DFT results

We ran r2SCAN and r2SCAN+rVV10 on orthorhombic Mg2CdTeSe2 (space group Cmc21) (remark: signs depend on the cell's orientation) and found that its linear electro-optic coefficient r33 is -1.52 pm/V, its linear electro-optic coefficient r42 is 1.03 pm/V, its linear electro-optic coefficient r23 is 0.94 pm/V, its linear electro-optic coefficient r51 is 0.85 pm/V and its linear electro-optic coefficient r13 is 0.83 pm/V.

When triclinic ZnIn2SeS3 (space group P1) is calculated with r2SCAN and r2SCAN+rVV10 (remark: signs depend on the cell's orientation), the linear electro-optic coefficient r32 is -0.34 pm/V, the linear electro-optic coefficient r21 is -0.33 pm/V, the linear electro-optic coefficient r11 is -0.31 pm/V, the linear electro-optic coefficient r23 is -0.17 pm/V, the linear electro-optic coefficient r61 is -0.13 pm/V and the linear electro-optic coefficient r13 is -0.09 pm/V.

When trigonal barium dodecahydro-closo-dodecaborate (space group P31c) is calculated with DFT (r2SCAN) (remark: signs depend on the cell's orientation), the linear electro-optic coefficient r33 is -4.48 pm/V, the linear electro-optic coefficient r51 is 2.49 pm/V, the linear electro-optic coefficient r13 is 2.36 pm/V and the linear electro-optic coefficient r11 is -0.04 pm/V.

We ran r2SCAN and r2SCAN+rVV10 on rhombohedral Zn3Al2Te6 (space group R3) (remark: signs depend on the cell's orientation) and found that its linear electro-optic coefficient r33 is -3.88 pm/V, its linear electro-optic coefficient r51 is 1.53 pm/V, its linear electro-optic coefficient r13 is 1.44 pm/V, its linear electro-optic coefficient r11 is 0.48 pm/V, its linear electro-optic coefficient r41 is 0.15 pm/V and its linear electro-optic coefficient r22 is -0.05 pm/V.